Calculated properties

- ordered Cs0.25K0.25Na0.5HgP (I4mm, No. 107): N12 cell volume (24 atoms) 631.2 Å³